With GGA-PBE, we obtain for HgO2Zn in P3m1, trigonal a unit cell volume of 59.73 Å³ and a number of atoms in the cell of 4.